Calculated properties

When La3Mn2Sb3O14 (R-3m) is calculated with HSE06, the total magnetic moment per atom is 0.00 Bohr magnetons per atom.

When monoclinic HfBaGe2O7 (C2) is calculated with HSE06, the calculated smallest direct gap is 5.56 eV, the calculated energy gap including spin-orbit interaction is 5.49 eV and the calculated lowest direct bandgap including spin-orbit interaction is 5.56 eV.